Computed values

FrCrBr₃ (C2/m) was studied in r²SCAN+U+rVV10, where its atomic volume equals 32 A^3/atom.